Computed values

Compound, Symmetry, Theory, Result
Al1 Ti4 V1, Amm2, PET-MAD-S 1.6 (machine-learned potential), volume of the conventional unit cell 195.1 Å³; number of atoms in the cell 12
Ge6 Pt1 Rh6 Y4, Im-3m, r2SCAN, volume of the conventional unit cell (34 atoms) 587.5 Å³; volume per atom 17.28 Å³
Cs2TlMnCl6, Fm-3m, PBEsol, volume of the conventional unit cell 1179 Å³; number of atoms in the cell 40
C2 Lu1 Mn2, Fddd, PBEsol, volume of the conventional unit cell 434.4 Å³; number of atoms in the cell 40
FeCo2Ni5, P2/m, PBEsol, volume of the conventional unit cell 83.86 Å³; number of formula units Z 1; volume per atom 10.48 Å³
MgHf3S6, C2/m, r²SCAN+rVV10, volume of the conventional unit cell (20 atoms) 406.0 Å³
Al2 C1 O1, R-3m, r²SCAN50, "volume of the conventional unit cell (hexagonal axes, 24 atoms) 230.1 Å³"
Na6 O1 Se2, P-3m1, SevenNet-l3i5+D3(BJ) (machine-learned potential), volume of the conventional unit cell 174.6 Å³; number of formula units Z 1